Computed values

harmunite (CaFe2O4) by r2SCAN+U -> phonon contribution to the Helmholtz free energy (T = 50 K) 64 meV/atom, phonon contribution to the Helmholtz free energy (T = 100 K) 63 meV/atom, phonon contribution to the Helmholtz free energy (T = 200 K) 56 meV/atom, phonon contribution to the Helmholtz free energy (T = 298 K) 41 meV/atom, phonon contribution to the Helmholtz free energy (T = 600 K) -40 meV/atom, phonon contribution to the Helmholtz free energy (T = 1000 K) -204 meV/atom